| Crystal | Space group | Case | Method | Remark | Result |
|---|---|---|---|---|---|
| La-Au-In compound LaAu3In | Cmcm | - | r2SCAN meta-GGA | - | electric field gradient V_zz at La -4.32 ×10²¹ V/m²; absolute value of the nuclear quadrupole coupling constant of lanthanum 21.5 MHz; highest pure quadrupole resonance frequency of lanthanum 4.58 MHz; electric field gradient V_zz at In -9.34 ×10²¹ V/m²; EFG asymmetry parameter η at the In site 0.14 |
| a-Fe0.57B0.25Nb0.18 | - | - | r2SCAN meta-GGA | a learned potential made the glass | ρ 7.51 g cm⁻³ |
| copper gallium aluminum oxide Cu2GaAlO4 | P-3m1 | - | r2SCAN meta-GGA | without LO-TO splitting | highest Γ-point phonon frequency 794 cm^-1 |
| Ru-Cu-Sn compound RuCuSn4 | I4/mcm | - | r2SCAN meta-GGA | - | real part of the dielectric function at 633 nm 18; imaginary part of the dielectric function at 633 nm 25 |
| MgCd2ZnO4 | Imma | Al on Zn's site, in the growth that favours it most | r²SCAN with HSE06 band edges | further charges may be stable | formation energy in the +1 charge state with the Fermi level at the valence band maximum -1.66 eV |
| ZrSe2 on MoTe2 | - | - | HSE06 with r²SCAN's spin-orbit shift | - | calculated E_g(bottom layer) 1.367 eV; calculated E_g(top layer) 1.075 eV |
| La-Fe-In compound La4FeIn | Immm | - | r2SCAN meta-GGA | - | number of electrons in occupied 5d states per La atom 2.3; band center ε_5d − E_F of occupied La states -1.36 eV; number of electrons in occupied 4f states per La atom 0.1; band center ε_4f − E_F of occupied La states -1.02 eV; number of electrons in occupied 3d states per Fe atom 6.7; band center ε_3d − E_F of occupied Fe states -2.32 eV |
| V-Rh-Ga compound VRh4Ga3 | P4/mmm | - | r²SCAN with spin–orbit coupling | - | orbital moment μ_L of V for spins parallel to the c axis -0.019 Bohr magnetons; local orbital moment on V for spin quantisation along the a axis -0.021 Bohr magnetons |
| Ba8AgAu2P | P2/m | - | r2SCAN meta-GGA | - | total m_s (with SOC) 0.06 μB per formula unit |
| barium tin telluride Ba2SnTe5 | Pnma | - | HSE06 hybrid DFT | - | calculated minimum direct energy gap 0.20 eV; calculated SOC-corrected band gap 0.19 eV; calculated lowest direct energy gap with spin–orbit effects 0.19 eV |
| strontium cobalt niobium oxide Sr4CoNbO8 | Cmmm | - | r²SCAN+U shifted to the HSE06 gap | - | long-wavelength index of refraction 2.06; high-frequency dielectric constant 4.24; refractive index at 589 nm 2.11; optical birefringence (λ → ∞) 0.012; optical birefringence at 589 nm 0.016; Abbe value 26 |
| 2H-molybdenum disulfide | - | Ta-on-Mo substitution next to an O-on-S substitution | HSE06 hybrid DFT | - | binding energy (positive = bound) for E_F at the VBM 0.29 eV; binding energy (positive = bound) for E_F at midgap 0.29 eV; binding energy (positive = bound) for E_F at the CBM 0.29 eV; binding energy (positive = bound) for neutral pair from neutral constituents 0.29 eV |
| LiTl2CuSe4 | I-4 | - | HSE06 hybrid DFT | - | calculated minimum direct energy gap 0.59 eV; calculated SOC-corrected band gap 0.49 eV; calculated lowest direct energy gap with spin–orbit effects 0.49 eV |
| Y-Sc-Ga compound YScGa6 | P4/mmm | - | r2SCAN meta-GGA | - | lightness in the CIE L*a*b* color space 87; CIE 1976 a* coordinate -2; color parameter b* 0.00; CIELAB chroma C* 2 |
| a-Ta2Zr2O9 on a Si substrate | - | - | r²SCAN with hybrid band edges | a learned potential made the glass; this method failed its lab check | conduction band discontinuity ΔE_c (positive if higher in the insulator) 0.80 eV; valence band discontinuity ΔE_v (positive if higher in the semiconductor) 3.636 eV |
| copper(III) fluoride | Im-3 | - | r2SCAN meta-GGA | - | number of electrons in occupied 3d states per Cu atom 8.7; VBM-referenced center of mass of the occupied Cu 3d partial DOS -3.02 eV; number of electrons in occupied 2p states per F atom 5.6; VBM-referenced center of mass of the occupied F 2p partial DOS -1.92 eV |
| ordered SrTe0.2Se0.8 | I4/m | evaluated at temperature T = 300 K | r²SCAN+rVV10 | - | cutoff frequency for 50% of the phonon heat transport in 100 nm grains 72 cm^-1; cutoff frequency for 90% of the phonon heat transport in 100 nm grains 113 cm^-1 |
| Zr-Al compound Zr5Al3 | P63/mcm | (10-11) surface plane, outermost layer Zr, subsurface Al | r2SCAN meta-GGA | - | shift of the outer Zr atoms toward the vacuum, relative to the slab midplane -0.43 Å |
| Ca4Nb2O9 | P21/c | Cl on O's site, site 4e at 0.17 0.17 0.55 | r²SCAN with HSE06 band edges | further charges may be stable | trap level E_t − E_v (+/0) 4.29 eV |
| silver magnesium tin selenide Ag2MgSnSe4 | I-4 | electron transport | r²SCAN with spin–orbit coupling | The undoped crystal's own electrons and holes change the coefficient by 10 μV/K or more up to 10¹⁸ per cm³ at 900 K, and the second set's often at heavier doping and lower temperature too. Those values hang on the gap, and on giving electrons and holes the same relaxation time. r2SCAN usually makes a gap too narrow. HSE06 gives these bands a gap of 1.27 eV | thermopower at 900 K for a doping level of 1e+18 cm⁻³ -362 μV K⁻¹; thermopower at 900 K for a doping level of 1e+19 cm⁻³ -205 μV K⁻¹; thermopower at 900 K for a doping level of 1e+20 cm⁻³ -88 μV K⁻¹ |
| indium aluminum oxide InAlO3 | Pnma | hole-type charge carriers | HSE06 with spin–orbit coupling | - | thermopower at 300 K for a doping level of 1e+18 cm⁻³ 706 μV K⁻¹; thermopower at 300 K for a doping level of 1e+19 cm⁻³ 508 μV K⁻¹; thermopower at 300 K for a doping level of 1e+20 cm⁻³ 316 μV K⁻¹; thermopower at 300 K for a doping level of 1e+21 cm⁻³ 156 μV K⁻¹ |
| Ti-Rh-Pt-Cu compound TiRhPtCu | Pmmm | under 3 GPa pressure | r²SCAN+D3(BJ)-ATM | - | electronic density of states near the Fermi level (within about 0.2 eV) 0.194 states/eV per atom; average Fermi velocity 4.322 10⁵ m/s |
| barium platinum silicide Ba2PtSi | Amm2 | Rb-on-Ba substitution (next to 6 Ba, 3 Pt and 4 Si), site fraction 1/16 | DFT (PBEsol) | - | electronic density of states near the Fermi level (within about 0.4 eV) 0.615 states/eV per atom |
| Sc4InC2S | P-6m2 | - | r2SCAN meta-GGA | - | G 72.3 GPa; elastic modulus 177 GPa; lateral contraction ratio ν 0.22; mass density 4.27 g cm⁻³; bulk modulus −V(∂P/∂V) 105 GPa; universal elastic anisotropy index 0.20 |